Computed values

compound	symmetry	theory	energy of formation [eV/atom]
GaTi5Si2	#140	r2SCAN meta-GGA	-0.66